Simulation summary

When La4Ru2Au (Cc, monoclinic) is calculated with r2SCAN, the 5d-projected local density of states at the Fermi level per eV per lanthanum atom is 0.66, the 4f-projected local density of states at the Fermi level per eV per lanthanum atom is 0.060, the 4d-projected local density of states at the Fermi level per eV per ruthenium atom is 0.26 and the 5d-projected local density of states at the Fermi level per eV per gold atom is 0.044.
We ran PET-MAD-S 1.6 (machine-learned potential) on Al5As4Sb (I-4) and found that its lowest optical-branch frequency at the BZ center (negative for an imaginary mode) is 101.5 cm-1, its lattice thermal conductivity at 300 K, averaged over x, y and z is 39.43 W m⁻¹ K⁻¹, its lattice thermal conductivity perpendicular to the c axis at 300 K is 39.99 W m⁻¹ K⁻¹, its phonon thermal conductivity along the c-axis at 300 K is 38.29 W m⁻¹ K⁻¹ and its directionally averaged lattice thermal conductivity at 300 K without isotope scattering is 39.90 W m⁻¹ K⁻¹.
We ran r2SCAN+U on Ni3Mo2O8(TeO3) (C2/m, monoclinic) and found that its Te 5p PDOS per atom integrated over occupied states is 1.9, its centre of gravity of the occupied Te 5p states with respect to the top of the valence band is -4.19 eV, its O 2p PDOS per atom integrated over occupied states is 4.9 and its centre of gravity of the occupied O 2p states with respect to the top of the valence band is -3.01 eV.
We ran r2SCAN on β-CuSCN (P6_3mc, hexagonal) and found that its F_vib(50 K) is 78 meV per atom, its F_vib(100 K) is 75 meV per atom, its F_vib(200 K) is 61 meV per atom, its F_vib(298 K) is 38 meV per atom, its F_vib(600 K) is -68 meV per atom and its F_vib(1000 K) is -261 meV per atom.
We ran LDA on a (100) surface slab of Ni2Si (thickness of about 8 Å, with substitution of the outermost Ni by Pd) and found that its calculated bandgap energy is 0.00 eV.
When La2PtSi2 (C2/m, monoclinic) is calculated with HSE06, the calculated bandgap energy is 0.00 eV.
We ran DD-RSH-CAM on a hydrogen interstitial defect in Ag3AsS4 (Pmn2_1, orthorhombic) and found that its (−/+) thermodynamic transition level above the valence band edge is 1.45 eV and its (−/+) thermodynamic transition level below the conduction band edge is 0.52 eV.
We ran r2SCAN+U on K2TlNi3F12 (R-3m, rhombohedral) and found that its nickel electric field gradient (V_zz) is -2.32 ×10²¹ V/m², its absolute value of eQV_zz/h at the nickel nucleus is 9.10 MHz and its Ni NQR frequency ν_NQR (highest line) is 4.64 MHz.
When Ag3Cl3F2 (Cm, monoclinic) is calculated with HSE06, the calculated bandgap energy is 0.25 eV.
We ran r2SCAN on Y2RuO6 (Pbca) and found that its largest site-resolved magnetic moment is 0.85 μ_B, its net magnetization is 0.00 T and its magnetic energy difference ΔE = E_other − E_FM (lowest-energy other order) is -11 meV per magnetic atom.
We ran HSE06 with spin–orbit coupling on hole carriers in YNbN2 (P6_3/mmc, hexagonal) and found that its S (900 K, doping 1e+18 cm⁻³) is 62 uV/K, its S (900 K, doping 1e+19 cm⁻³) is 194 uV/K and its S (900 K, doping 1e+20 cm⁻³) is 113 uV/K.
When a silicon-on-boron substitution in Al7BN8 (Cm, monoclinic) (growth conditions giving the lowest defect formation energy) is calculated with r2SCAN with HSE06 band edges, the formation energy at the VBM for charge state +1 is -5.03 eV.
When C13H12ClNO2 (P-1) is calculated with r2SCAN+rVV10, the G is 5.6 GPa, the Young's modulus of elasticity is 14.4 GPa, the Poisson's coefficient ν is 0.29, the ρ_calc is 1.51 g cm⁻³, the bulk modulus is 10.9 GPa and the A_U is 1.4.
When FeCo5 (P-3m1, trigonal) is calculated with r2SCAN, the free-carrier plasma energy without interband screening is 7.62 eV, the smallest principal value of unscreened ħω_p is 7.56 eV, the energy of the lowest plasmon mode is 15.49 eV, the plasmonic figure of merit −ε′/ε″ at 633 nm is 0.21, the solar absorptivity of the opaque material is 30 % and the light transmittance τ_v of a 10 nm layer is 29 %.
When Ba3CaTe2S3 (P6_3/m, hexagonal) is calculated with r2SCAN+rVV10, the ΔH_f is -2.06 eV per atom.
We ran r2SCAN on Li2AlF5 (Cmcm, orthorhombic) and found that its ΔE_hull is 19 meV per atom, its atomization energy per atom is 4.92 eV per atom and its ρ_calc is 2.63 g cm⁻³.
When Y2CoAl8 (P4/mmm) is calculated with r2SCAN, the mean atomic volume is 17.8 A^3/atom.
When migration of the manganese interstitial in bixbyite In2O3 (3+ charge state, unpaired electrons: 4) is calculated with r2SCAN (remark: r2SCAN's barrier changed by +0.40 eV from the smaller supercell to the larger, so it may not be converged in the cell's size; this method missed its lab check), the 3D migration barrier is 0.82 eV.
When ZrIrCo4 (F-43m, cubic) (+0.5% [001] uniaxial strain) is calculated with r2SCAN, the mean atomic volume is 12.9 A^3/atom.
When RbCsSc2Se4 (P-6m2, hexagonal) is calculated with G0W0+BSE, the electron–hole binding energy of the lowest direct excitonic state is 0.448 eV, the first bright exciton energy E_X is 3.013 eV and the real part of the complex refractive index at 589 nm with excitonic effects is 2.673.
We ran r2SCAN on melt-quenched amorphous Si-B-O-N (cation ratio Si:B = 81:19, N/(N+O) = 0.5) (remark: a learned potential made the glass) and found that its static relative permittivity ε_r is 5.514.
When monoclinic ScNbO4(110) on monoclinic Mg3P2O8(011), coincidence cell 2 is calculated with r2SCAN+rVV10 with HSE06 band edges, the valence band discontinuity ΔE_v (positive if higher in ScNbO4) is -0.275 eV and the conduction band discontinuity ΔE_c (positive if higher in ScNbO4) is -2.38 eV.
When the Ag(001)/Mo2N(001) interface is calculated with r2SCAN+rVV10, the interfacial cleavage energy is 2.23 J m⁻², the work of adhesion (lesser of the work of separation and twice the metal surface energy) is 2.23 J m⁻², the contact angle is 43.8 deg and the vertical distance across the interface is 2.40 Å.
We ran HSE06 on Ba2Zn2SbAsF2 (P4mm, tetragonal) and found that its calculated bandgap energy is 0.52 eV.
We ran linear response in r2SCAN on ScNb4C4N (P3m1, trigonal) and found that its electron-phonon coupling strength is 0.93.
When C12H12CrO6 (R3, rhombohedral) is calculated with r2SCAN+rVV10 shifted to the HSE06 gap, the lowest photon energy with direct absorption coefficient α_dir ≥ 1 μm⁻¹ is 4.41 eV, the calculated absorption threshold measured from the band-gap energy is 0.01 eV, the lowest photon energy with direct absorption coefficient α_dir ≥ 10 μm⁻¹ is 4.41 eV, the α at 589 nm (direct transitions only) is 0.00 per μm and the theoretical maximum power conversion efficiency of a 0.5 μm thick solar cell from direct absorption is 0.0 %.
We ran r2SCAN+rVV10 with HSE06 band edges on tetragonal NbPd3(112) on an orthorhombic AlInN2(010) [wurtzite (10-10)] substrate (remark: this method failed a lab check: a barrier's change between two metals on one substrate) and found that its n-type barrier height is 0.353 eV and its p-type barrier height is 2.16 eV.
When Hf3Zr3CoAs2 (P-62m, hexagonal) is calculated with r2SCAN, the arsenic electric field gradient (V_zz) is -2.79 ×10²¹ V/m², the asymmetry parameter of the electric field gradient at As is 0.00, the absolute value of eQV_zz/h at the arsenic nucleus is 21.0 MHz and the As NQR frequency ν_NQR (highest line) is 10.5 MHz.
When Ra(BF4)Cl (Pmn21) is calculated with r2SCAN shifted to the HSE06 gap, the n(0) is 1.55, the electronic contribution to the dielectric constant is 2.40, the refractive index at 589 nm is 1.56, the long-wavelength Δn is 0.009, the birefringence (λ = 589 nm) is 0.010 and the Abbe no. is 69.
We ran r2SCAN on Na3LiWO5 (P-1, triclinic) and found that its root-mean-square displacement of Na along one axis at 0 K is 0.061 Å, its root-mean-square displacement of Li along one axis at 0 K is 0.087 Å, its root-mean-square displacement of W along one axis at 0 K is 0.029 Å and its root-mean-square displacement of O along one axis at 0 K is 0.056 Å.
We ran LDA on Sn2Si3Ge5 (R3m) and found that its lowest optical-branch frequency at the BZ center (negative for an imaginary mode) is 39.99 cm-1.
When AuSiAs (C2, monoclinic) is calculated with r2SCAN, the energy spacing of the two uppermost valence bands is 1.25 eV.